Computed values

[PBEsol] CuAu-ordered AlGaN2 (space group P-4m2, no. 115), under biaxial strain of +1% in the (001) plane: Debye temperature ΘD from the average sound velocity = 721.0 K